- amorphous Si82H18 at 2.341 g/cm³: r²SCAN+rVV10 (remark: a learned potential made the glass) vibrational entropy at 300 K 2.19 k_B per atom, zero-point vibrational energy 86.2 meV atom⁻¹
- a-Si–H (78 at.% Si and 22 at.% H, density 2.140 g/cm³): r²SCAN+rVV10 (remark: a learned potential made the glass) vibrational entropy at 300 K 2.10 k_B per atom, zero-point vibrational energy 92.0 meV atom⁻¹
- a-Si0.42Al0.23Ba0.23Sr0.12OxNy (N/(N+O) = 0.44): r²SCAN+rVV10 (remark: a learned potential made the glass) vibrational entropy at 300 K 2.18 k_B per atom, zero-point vibrational energy 84.8 meV atom⁻¹
- a-(TeO2)0.8(WO3)0.2: r²SCAN+rVV10 (remark: a learned potential made the glass) vibrational entropy at 300 K 2.80 k_B per atom, zero-point vibrational energy 64.8 meV atom⁻¹
- a-Hf0.64La0.36OxNy (N/(N+O) = 0.28): r²SCAN+rVV10 (remark: a learned potential made the glass) vibrational entropy at 300 K 2.79 k_B per atom, zero-point vibrational energy 60.5 meV atom⁻¹
- a-Si0.35Al0.28B0.2Mg0.17O1.59: r²SCAN+rVV10 (remark: a learned potential made the glass) vibrational entropy at 300 K 1.68 k_B per atom, zero-point vibrational energy 102 meV atom⁻¹
- Co50Fe21Nb12Ta17 amorphous alloy: r²SCAN (remark: a learned potential made the glass) vibrational entropy at 300 K 3.93 k_B per atom, zero-point vibrational energy 32.7 meV atom⁻¹
- a-Si0.61Ba0.26La0.13OxNy (N/(N+O) = 0.13): r²SCAN+rVV10 (remark: a learned potential made the glass) vibrational entropy at 300 K 2.31 k_B per atom, zero-point vibrational energy 85.3 meV atom⁻¹
- amorphous In52Sn36Ge12 oxide: r²SCAN+rVV10 (remark: a learned potential made the glass) vibrational entropy at 300 K 2.49 k_B per atom, zero-point vibrational energy 66.3 meV atom⁻¹
- a-Ge33Se6Te61: r²SCAN+rVV10 (remark: a learned potential made the glass) vibrational entropy at 300 K 5.60 k_B per atom, zero-point vibrational energy 20.8 meV atom⁻¹
- a-Ca0.36B0.35Al0.29O1.32: r²SCAN+rVV10 (remark: a learned potential made the glass) vibrational entropy at 300 K 1.94 k_B per atom, zero-point vibrational energy 94.8 meV atom⁻¹
- Al19Co56Ga14Zr11 amorphous alloy: r²SCAN (remark: a learned potential made the glass) vibrational entropy at 300 K 3.66 k_B per atom, zero-point vibrational energy 36.5 meV atom⁻¹
- Mo52Si22Ta26 amorphous alloy: r²SCAN (remark: a learned potential made the glass) vibrational entropy at 300 K 3.80 k_B per atom, zero-point vibrational energy 36.0 meV atom⁻¹
- amorphous Si44Te56: r²SCAN+rVV10 (remark: a learned potential made the glass) vibrational entropy at 300 K 4.52 k_B per atom, zero-point vibrational energy 35.5 meV atom⁻¹
- a-Hf0.6Y0.16Zr0.16Mg0.08O1.84: r²SCAN+rVV10 (remark: a learned potential made the glass) vibrational entropy at 300 K 2.42 k_B per atom, zero-point vibrational energy 66.5 meV atom⁻¹
- Fe59Si15Ta9Zr17 amorphous alloy: r²SCAN (remark: a learned potential made the glass; some cells are partly ordered) vibrational entropy at 300 K 3.62 k_B per atom, zero-point vibrational energy 37.0 meV atom⁻¹
- a-Si0.57Ca0.24Ba0.19O1.57: r²SCAN+rVV10 (remark: a learned potential made the glass) vibrational entropy at 300 K 2.24 k_B per atom, zero-point vibrational energy 85.2 meV atom⁻¹
- a-Si0.72Al0.28O1.86: r²SCAN+rVV10 (remark: a learned potential made the glass) vibrational entropy at 300 K 1.71 k_B per atom, zero-point vibrational energy 101 meV atom⁻¹
- a-Si–C–N–H (70 at.% Si, 13 at.% C, 5 at.% N and 12 at.% H, density 2.350 g/cm³): r²SCAN+rVV10 (remark: a learned potential made the glass) vibrational entropy at 300 K 1.85 k_B per atom, zero-point vibrational energy 92.5 meV atom⁻¹
- a-Ta0.51Ti0.28Al0.16Nb0.05O2.2: r²SCAN+rVV10 (remark: a learned potential made the glass) vibrational entropy at 300 K 2.23 k_B per atom, zero-point vibrational energy 75.3 meV atom⁻¹
- a-Ge34Se13Te53: r²SCAN+rVV10 (remark: a learned potential made the glass) vibrational entropy at 300 K 5.46 k_B per atom, zero-point vibrational energy 21.9 meV atom⁻¹
- a-Ge28Sb36Se36: r²SCAN+rVV10 (remark: a learned potential made the glass) vibrational entropy at 300 K 5.15 k_B per atom, zero-point vibrational energy 23.8 meV atom⁻¹
- Al5Cu28Zr67 amorphous alloy: r²SCAN (remark: a learned potential made the glass) vibrational entropy at 300 K 4.56 k_B per atom, zero-point vibrational energy 26.4 meV atom⁻¹
- a-Ti0.85W0.08Zr0.07O2.08: r²SCAN+rVV10 (remark: a learned potential made the glass) vibrational entropy at 300 K 2.12 k_B per atom, zero-point vibrational energy 74.5 meV atom⁻¹